Calculated properties

r²SCAN+rVV10 run on CsCdZn3As3 in Pmm2 (remark: doubtful: the gap is so narrow that the bands may be inverted) finished: conduction-band effective mass = 0.22 mₑ
r²SCAN+rVV10 run on SrPbS2O8 in P-3m1 (remark: doubtful) finished: conduction-band effective mass = 1.60 mₑ
HSE run on AcLaTl2Te3Se in C2/m, (001) in-plane biaxial strain of +0.5% finished: conduction-band effective mass = 0.66 mₑ
r²SCAN run on Cm4VO4Se4 in C2/m finished: conduction-band effective mass = 16.00 mₑ
r²SCAN+rVV10 run on HgTcO4F in C2/m finished: conduction-band effective mass = 1.70 mₑ
r²SCAN+U run on NaCeP2O7 in Pnma finished: conduction-band effective mass = 27.00 mₑ
r²SCAN run on Rb2VOF5 in I4mm finished: conduction-band effective mass = 23.00 mₑ
r²SCAN run on Rb2CrTe3O12 in R-3m finished: conduction-band effective mass = 1.80 mₑ
r²SCAN run on LaCuSnS3 in Pnma finished: conduction-band effective mass = 0.37 mₑ
r²SCAN+U run on Mn4SiO7 in P63 finished: conduction-band effective mass = 18.00 mₑ
r²SCAN run on Mg2SeS in Pmc21 finished: conduction-band effective mass = 0.25 mₑ
r²SCAN run on NaTlP2O7 in P-1 finished: conduction-band effective mass = 0.62 mₑ
r²SCAN+rVV10 run on TaH6C2O2Br3 in P-1 finished: conduction-band effective mass = 20.00 mₑ
r²SCAN run on Ac2MnO2Se2 in P-4m2 finished: conduction-band effective mass = 0.77 mₑ
r²SCAN+rVV10 run on C15H12O5 in P-1 finished: conduction-band effective mass = 3.90 mₑ
v2-sregTM run on CuInSiTe4 in I-4 (remark: doubtful) finished: conduction-band effective mass = 0.27 mₑ
r²SCAN+U run on Ca2MnO3(PO4) in Cm finished: conduction-band effective mass = 3.60 mₑ
r²SCAN run on K2AuH5 in I4mm finished: conduction-band effective mass = 0.75 mₑ
r²SCAN+rVV10 run on RbY2AgSe4 in Cmcm finished: conduction-band effective mass = 0.78 mₑ
GGA-PBEsol run on Mg2PbZnSe4 in Pm finished: conduction-band effective mass = 0.45 mₑ
r²SCAN run on Ba3Be3As2PH3 in R3, (10-10) biaxial strain, ε∥ = +2.4%, ε⊥ = 0 (remark: doubtful) finished: conduction-band effective mass = 0.76 mₑ
EV93 run on Cs2LiNF6 in Fm-3m, pressurized to 9 GPa finished: conduction-band effective mass = 1.93 mₑ
r²SCAN run on Sc2SnSe4 in Cmcm finished: conduction-band effective mass = 0.65 mₑ
r²SCAN run on RbBaAlF6 in P-31c finished: conduction-band effective mass = 0.58 mₑ